Computed values

r2SCAN+rVV10 predicts that KSb₂ (space group #12) (at 300 kelvin) has a median group speed of heat-carrying modes in the direction of best heat conduction of 1.3 km s⁻¹ and a median lifetime of heat-carrying phonons along the direction of highest thermal conductivity of 5.9 ps.

DFT (r2SCAN) gives InS (space group #58) (at 300 kelvin) a v_median of heat carriers along the axis of smallest κ of 1.3 km s⁻¹ and a median phonon lifetime (heat-carrying modes, minimum-κ direction) of 42 ps.

DFT (r2SCAN) gives Na₂PdC₂ (space group #164) (at 300 kelvin) a median group speed of heat-carrying modes in the direction of best heat conduction of 5.9 km s⁻¹ and a median lifetime of heat-carrying phonons along the direction of highest thermal conductivity of 3.1 ps.

DFT (r2SCAN) predicts that Zr₂O(AsO₄)₂ (space group #12) (at 300 kelvin) has a median group speed of heat-carrying modes in the direction of best heat conduction of 2.3 km s⁻¹ and a median lifetime of heat-carrying phonons along the direction of highest thermal conductivity of 2.0 ps.

r2SCAN+rVV10 gives ZrSeS (space group #11) (at 600 kelvin) a median group speed of heat-carrying modes in the direction of best heat conduction of 2.5 km s⁻¹ and a median lifetime of heat-carrying phonons along the direction of highest thermal conductivity of 7.5 ps.

DFT (r2SCAN) predicts that La₃ScS₆ (space group #58) (at 600 kelvin) has a v_median of heat carriers along the axis of smallest κ of 1.8 km s⁻¹ and a median phonon lifetime (heat-carrying modes, minimum-κ direction) of 5.9 ps.

DFT (r2SCAN) predicts that BaGaAsO (space group #186) (at 300 kelvin) has a v_median of heat carriers along the axis of smallest κ of 1.9 km s⁻¹ and a median phonon lifetime (heat-carrying modes, minimum-κ direction) of 23 ps.

r2SCAN+U gives FeOF (space group #62) (at 600 kelvin) a median group speed of heat-carrying modes in the direction of best heat conduction of 2.7 km s⁻¹ and a median lifetime of heat-carrying phonons along the direction of highest thermal conductivity of 1.6 ps.

r2SCAN+U+rVV10 gives O3-NiO₂ (at 300 kelvin) a median group speed of heat-carrying modes in the direction of best heat conduction of 4.6 km s⁻¹ and a median lifetime of heat-carrying phonons along the direction of highest thermal conductivity of 28 ps.

DFT (r2SCAN) gives EuBi₂O₄Cl (space group #123) (at 300 kelvin) a median group speed of heat-carrying modes in the direction of best heat conduction of 1.9 km s⁻¹ and a median lifetime of heat-carrying phonons along the direction of highest thermal conductivity of 13 ps.

DFT (r2SCAN) predicts that AuInS₂ (space group #194) (at 600 kelvin) has a v_median of heat carriers along the axis of smallest κ of 1.4 km s⁻¹ and a median phonon lifetime (heat-carrying modes, minimum-κ direction) of 18 ps.

DFT (r2SCAN) gives NaY(SO4)2 (space group P21/m) (at 300 K) a v_median of heat carriers along the axis of smallest κ of 1.6 km s⁻¹.

DFT (r2SCAN) gives colinowensite (BaCuSi₂O₆) (at 300 kelvin) a median group speed of heat-carrying modes in the direction of best heat conduction of 1.7 km s⁻¹ and a median lifetime of heat-carrying phonons along the direction of highest thermal conductivity of 1.2 ps.

r2SCAN+rVV10 gives PtSeS (space group #156) (at 300 kelvin) a median group speed of heat-carrying modes in the direction of best heat conduction of 2.4 km s⁻¹ and a median lifetime of heat-carrying phonons along the direction of highest thermal conductivity of 34 ps.

DFT (r2SCAN) gives Sr2Cu3O4Br2 (space group I4/mmm) (at 600 K) a v_median of heat carriers along the axis of smallest κ of 1.7 km s⁻¹ and a median phonon lifetime (heat-carrying modes, minimum-κ direction) of 11 ps.

DFT (r2SCAN) gives LiNbO₂ (space group #160) (at 600 kelvin) a v_median of heat carriers along the axis of smallest κ of 4.1 km s⁻¹ and a median phonon lifetime (heat-carrying modes, minimum-κ direction) of 3.6 ps.

DFT (r2SCAN) predicts that Cu₂RhF₆ (space group #58) (at 300 kelvin) has a v_median of heat carriers along the axis of smallest κ of 1.3 km s⁻¹ and a median phonon lifetime (heat-carrying modes, minimum-κ direction) of 7.5 ps.

r2SCAN+rVV10 gives C₆H₄Cl₂N₂NiO (space group #13) (at 300 kelvin) a median phonon group velocity (heat-carrying modes) of 2.1 km s⁻¹.

DFT (r2SCAN) gives YMoN3 (space group P21/m) (at 600 K) a v_median of heat carriers along the axis of smallest κ of 2.4 km s⁻¹ and a median phonon lifetime (heat-carrying modes, minimum-κ direction) of 11 ps.

r2SCAN+U predicts that fayalite (Fe₂SiO₄) (at 600 kelvin) has a median group speed of heat-carrying modes in the direction of best heat conduction of 2.5 km s⁻¹ and a median lifetime of heat-carrying phonons along the direction of highest thermal conductivity of 1.4 ps.

r2SCAN+rVV10 gives Ca₂Ga₂O₂Se₃ (space group #164) (at 300 kelvin) a v_median of heat carriers along the axis of smallest κ of 1.1 km s⁻¹ and a median phonon lifetime (heat-carrying modes, minimum-κ direction) of 85 ps.

r2SCAN+rVV10 predicts that CaBiSe₂F (space group #129) (at 300 kelvin) has a median group speed of heat-carrying modes in the direction of best heat conduction of 1.6 km s⁻¹ and a median lifetime of heat-carrying phonons along the direction of highest thermal conductivity of 4.7 ps.

r2SCAN+rVV10 predicts that SnS₂ (space group #166) (at 600 kelvin) has a median group speed of heat-carrying modes in the direction of best heat conduction of 2.7 km s⁻¹ and a median lifetime of heat-carrying phonons along the direction of highest thermal conductivity of 6.8 ps.

r2SCAN+rVV10 predicts that HgGa₄Sb₄Te (space group #160) (at 600 kelvin) has a median group speed of heat-carrying modes in the direction of best heat conduction of 1.3 km s⁻¹ and a median lifetime of heat-carrying phonons along the direction of highest thermal conductivity of 5.8 ps.